Computed values

a-Ti28.2La6.2O65.6
functional: r²SCAN+rVV10
remark: a learned potential made the glass; this method failed its lab check; its conductivities tend to be low
Allen-Feldman thermal conductivity at 300 K: 1.05 W/(m K)
thermal diffusivity at 300 K: 0.406 mm²/s